Y5Te3 [P63/mcm]; r2SCAN+rVV10; hyperbolic window width 0.00 eV; ⟨ε2^inter⟩ (800–2500 nm) 36
MnV15 [Cmmm]; r²SCAN; cell volume per atom 13 Å³ per atom
TaLi3SSe3 [R3m], arsenic substitutional on selenium (As(Se)), 1-in-12 replacement; DD-r2SCANH (remark: doubtful); computed largest energy gap near the Fermi level 2.593 eV
ZnTiGa2 [P4/mmm], on the lattice of MgTiGa2; PBEsol; frequency of the lowest Γ-point optical mode (negative values denote imaginary frequencies) 126.2 1/cm
La3AgAl3Ge2 [P-62m]; r²SCAN; ⟨ε2^inter⟩ (800–2500 nm) 33
Zn3S2Se [Immm]; PBEsol; DOS within ~0.2 eV of EF 0.206 states/eV per atom
In3Rh2Zr3 [P-62m]; PBEsol; ΔEf -0.6 eV atom⁻¹
cubic BeSe(100)/scheelite CaWO4(001) interface; r2SCAN+rVV10; interface separation energy 1.35 J m⁻²; shortest nearest-neighbour distance across the interface 1.64 Å; interfacial dipole energy 1.23 eV
Nb2LiNaS4 [P-3m1]; mBEEF; cell volume per atom 17 Å³ per atom
CuRhScSi2 [I-4m2]; r²SCAN; number of 3p electrons per silicon atom in filled states 3.1; occupied Si 3p band centre relative to EF -3.94 eV
AlKSiTeSe3 [P1]; r2SCAN+rVV10; cell volume per atom 30 Å³ per atom
Sn2TiO6 [P42/mnm], hole transport; r2SCAN + SOC; thermopower S with 1e+18 carriers/cm³ at 900 K 700 μV K⁻¹; thermopower S with 1e+19 carriers/cm³ at 900 K 502 μV K⁻¹; thermopower S with 1e+20 carriers/cm³ at 900 K 306 μV K⁻¹; thermopower S with 1e+21 carriers/cm³ at 900 K 134 μV K⁻¹
Ca2TaNbN4 [P2/m]; r²SCAN (remark: metallic, and in good metals electrons carry most of the heat); B/G 1.37; speed of longitudinal sound waves 7.65 km s⁻¹; vt 4.65 km s⁻¹; Debye velocity 5.14 km s⁻¹; Debye temperature TD 667 K; minimum lattice thermal conductivity 1.8 W m-1 K-1
Al4Y5La [P4/mmm]; r²SCAN; number of 3p electrons per aluminum atom in filled states 2.2; occupied Al 3p band centre relative to EF -2.20 eV
RuRh2PtGa4 [R-3m]; r²SCAN; number of 4s electrons per gallium atom in filled states 1.0; occupied Ga 4s band centre relative to EF -8.35 eV; number of 4p electrons per gallium atom in filled states 2.0; occupied Ga 4p band centre relative to EF -5.11 eV
C16H8Br2N2 [Cc]; r2SCAN+rVV10; cell volume per atom 12 Å³ per atom
Ga2In2P3As [Cm], (010) face, slab thickness = 4.0 Å; HISS; computed energy band gap 2.8 eV
CdBaS2 [Pnma], (001) face, S-terminated, with Cd beneath, from the bulk band edges; HSE06; surface ionization energy 6.4 eV
ZnBeS2 [I-42d]; r²SCAN; computed lowest direct bandgap 3.562 eV
Ta2YGe2 [I4/mmm]; r²SCAN; shear modulus μ 54.3 GPa; E-modulus 144 GPa; Poisson's ratio ν 0.33; theoretical density 10.2 g/cm³; bulk modulus B 139 GPa; universal anisotropic index 6.9
TlHgCoCl5 [C2/c]; HSE06; computed energy band gap 3.0 eV
Mn3O4 [I41/a]; r2SCAN+U; Curie–Weiss θ -79 K [experiment: Mn3O4 (I41/amd): Curie-Weiss temperature -530 K]
Al6Y2Ca [P6/mmm]; r²SCAN; electric field gradient Vzz at Ca -0.83 ×10²¹ V/m²; EFG asymmetry (Ca) 0.00; size of the Ca NMR quadrupolar coupling CQ 0.817 MHz; highest Ca NQR frequency 0.175 MHz; electric field gradient Vzz at Y -4.06 ×10²¹ V/m²; EFG asymmetry (Y) 0.00
VAg3S4 [Pmn21]; r2SCAN + SOC (remark: The undoped crystal's own electrons and holes change the coefficient by 10 μV/K or more up to 10¹⁸ per cm³ at 600 K and up to 10¹⁹ at 900 K, and the second set's often at heavier doping and lower temperature too. Those values hang on the gap, and on giving electrons and holes the same relaxation time. r2SCAN usually makes a gap too narrow. HSE06 gives these bands a gap of 1.38 eV); undoped a-axis Seebeck coefficient at 600 K 610 μV K⁻¹; undoped a-axis Seebeck coefficient at 900 K 426 μV K⁻¹; intrinsic b-axis thermopower at 600 K 473 μV K⁻¹; intrinsic b-axis thermopower at 900 K 336 μV K⁻¹; intrinsic Seebeck coefficient along the c axis at 600 K -54 μV K⁻¹; intrinsic Seebeck coefficient along the c axis at 900 K 4 μV K⁻¹
Na3Tb2DyTe6 [C2/m]; HSE06 (remark: 4f levels left out); computed minimum direct energy gap 2.42 eV; computed band-gap energy (incl. SOC) 1.45 eV; computed minimum direct band gap with spin-orbit coupling 2.29 eV
Na5PuO6 [C2/m]; r2SCAN+U; E above hull 0.0 meV atom⁻¹; theoretical density 4.94 g/cm³
Ba2GeSi3O10 [P21]; HSE06; high-frequency dielectric constant 2.62; n 1.62; birefringence δ 0.032; R (below Eg) 0.056; αel 20.7 Å³ per formula unit
InVNbTi [F-43m]; r²SCAN; ΔEf -0.2 eV atom⁻¹
Ru2Ag2O7 [C2/m]; HSE06; computed minimum direct energy gap 1.54 eV
IrSbTe [P213], vacancy on the tellurium sublattice (V(Te)), Δμ at the growth limit of lowest defect ΔHf; r2SCAN with HSE06 band edges (remark: further charges may be stable); formation energy in the +2 charge state with the Fermi level at the valence band maximum 2.22 eV; formation energy in the +1 charge state with the Fermi level at the valence band maximum 2.65 eV; formation energy in the 0 charge state with the Fermi level at the valence band maximum 3.20 eV
Pu2SeF4 [R-3m]; r²SCAN; E above hull 5 meV atom⁻¹; atomization energy per atom 5.44 eV atom⁻¹; theoretical density 9.59 g/cm³; formation energy per atom including spin-orbit coupling -3.615 eV atom⁻¹
CdZn3O4 [Pmn21]; r²SCAN; nearest-neighbour bond length d(Zn–O) 1.96 Å; nearest-neighbour bond length d(Cd–O) 2.18 Å